| Compound | Space group | System | Method | Sommerfeld coefficient [mJ/(mol K²)] | experiment |
|---|---|---|---|---|---|
| Ti2O3 | Ia-3 | - | PBEsol+DMFT | 42.855 | - |
| Mo | Fddd | - | PBEsol+DMFT | 1.799 | Mo (Im-3m): Sommerfeld coefficient = 1.85 mJ/(mol K²) (low-temperature specific heat) |
| Ni2Ge | P6_3/mmc | - | PBEsol+DMFT | 5.529 | - |
| Co6FeMn | I4/mmm | - | PBEsol+DMFT | 82.80 | - |
| ScNi2Si3 | I4/mmm | - | PBEsol+DMFT | 6.870 | - |
| MoSnS4 | Cm | - | PBEsol+DMFT | 4.794 | - |
| TiZrTe4 | P2/m | - | PBEsol+DMFT | 5.526 | - |
| Al5WTi2 | Pmmm | - | PBEsol+DMFT | 12.976 | - |
| Al2NiCo2Ru | P3m1 | - | PBEsol+DMFT | 33.522 | - |
| RuLaC2 | Amm2 | - | PBEsol+DMFT | 4.864 | - |
| Co3FeZr4 | I4/mmm | - | PBEsol+DMFT | 41.160 | - |
| MnCo | Pnma | - | PBEsol+DMFT | 8.134 | - |
| CoPt5 | Cmmm | - | PBEsol+DMFT | 83.28 | - |
| MoV2Te6 | P-6m2 | - | PBEsol+DMFT | 38.835 | - |
| Cu2NiCo(11-20) slab | R-3m | slab thickness = 4.9 Å | PBEsol+DMFT | 104.60 | - |
| NiTe | Cmcm | lattice fixed to that of PtTe | PBEsol+DMFT | 5.932 | - |
| Al2AgNi6 | Fmmm | lattice fixed to that of Pd6AgAl2 | PBEsol+DMFT | 40.716 | - |
| Ir5MnV4 | P4/mmm | - | PBEsol+DMFT | 42.47 | - |
| MoTaSi2As2 | P4mm | - | PBEsol+DMFT | 5.718 | - |
| V4CrMn | P4/mmm | - | PBEsol+DMFT | 16.308 | - |
| SnInPd3Ni3 | Pm | under biaxial strain of +1% in the (010) plane | PBEsol+DMFT | 13.568 | - |
| HfTiMoAu | P4mm | - | PBEsol+DMFT | 8.184 | - |
| MnFe3N4 | Fmm2 | - | PBEsol+DMFT | 34.000 | - |
| infinite-layer CuSrO2 | P4/mmm | - | PBEsol+DMFT | 2.708 | - |
| NbHfY2Si2 | P-4m2 | - | PBEsol+DMFT | 12.264 | - |
| Ga2Ni2YMg(11-20) slab | P-3m1 | slab thickness = 4.2 Å | PBEsol+DMFT | 10.608 | - |
| Al4AgCuNi6 | I4/mmm | - | PBEsol+DMFT | 14.88 | - |
| Cd2Fe3B2 | Cmmm | lattice fixed to that of Fe3Al2B2 | PBEsol+DMFT | 46.256 | - |
| YFeC2 | Cc | - | PBEsol+DMFT | 9.596 | - |
| V4MnAl | P4/mmm | - | PBEsol+DMFT | 19.452 | - |
| TiMo3V2N6 | P3m1 | - | PBEsol+DMFT | 23.22 | - |
| NbTa3C2N2 | Pmm2 | - | PBEsol+DMFT | 9.792 | - |